First-principles data

formula & space group & method & result \\
\hline
Ga2Al3Sb5 & Cm & DFT (r2SCAN) & volume of the unit cell 585.7 Å³; number of atoms in the cell 20; volume per atom 29.28 Å³ \\
Y2Zn2Cu & C2/m & DFT (LDA) & cell volume V (20 atoms) 383.0 Å³; volume per atom 19.15 Å³ \\